Simulation summary

Within MACE-MPA-0 (machine-learned potential), Ti₂IrCo₅ [Amm2, no. 38] is found to have a cell volume (Z = 2) of 196.6 Å³.
Within PET-MAD-S 1.6 (machine-learned potential), Nb₂Zr₂C₃N [R3̄m, no. 166] is found to have a cell volume (hexagonal axes) of 288.4 Å³, a number of formula units Z of 3 and a volume per atom of 12.02 Å³.
Within r2SCAN, Ag₄Pd₄Au₂Po₄Te₇ [C2/m, no. 12] is found to have a cell volume of 1040 Å³, a number of atoms in the cell of 42 and a volume per atom of 24.76 Å³.
Within r2SCAN, SrNdAgS₃ [C2/m, no. 12] is found to have a cell volume (24 atoms) of 587.3 Å³.
Within PET-OMat-S (machine-learned potential), Fe2RuPd2Ni3 [Pmm2] is found to have a cell volume of 101.4 Å³ and a number of atoms in the cell of 8.
InPS₄ [P4̄2c, no. 112] was studied in r2SCAN+rVV10, where its cell volume (Z = 2) equals 311.9 Å³.
SbGa₃Se₆ [P2₁/m, no. 11] was studied in r2SCAN+D3(BJ), where its cell volume equals 499.6 Å³, its number of formula units Z equals 2 and its volume per atom equals 24.98 Å³.
Within r2SCAN, Ca7SnGe8F48 [R3] is found to have a cell volume (hexagonal axes, Z = 3) of 2751 Å³.
Within r2SCAN, Y₂InSn₃ [Amm2, no. 38] is found to have a cell volume (12 atoms) of 313.6 Å³.
beta-trisilicon tetranitride [P6₃/m, no. 176] was studied in r2SCAN+rVV10, where its cell volume (Z = 2) equals 145.1 Å³.
PdHgPb₄ [I422, no. 97] was studied in PBE, where its cell volume equals 326.1 Å³ and its number of formula units Z equals 2.
Within r2SCAN, NbWSiP [Imm2, no. 44] is found to have a cell volume of 123.6 Å³ and a number of formula units Z of 2.
Au2InSbSe4 [P1] was studied in r2SCAN+rVV10, where its cell volume equals 225.3 Å³ and its number of atoms in the cell equals 8.
La₄GeSiN [Cmcm, no. 63] was studied in r2SCAN, where its cell volume (28 atoms) equals 774.5 Å³.
CuRh(SO₄)₂ [C2/m, no. 12] was studied in r2SCAN, where its cell volume equals 276.7 Å³, its number of formula units Z equals 2 and its volume per atom equals 11.53 Å³.
Within SevenNet-l3i5 (machine-learned potential), ordered Hf₀.₂₅Ti₀.₇₅O₂ [I4̄2m, no. 121] is found to have a cell volume of 249.7 Å³, a number of atoms in the cell of 24 and a volume per atom of 10.40 Å³.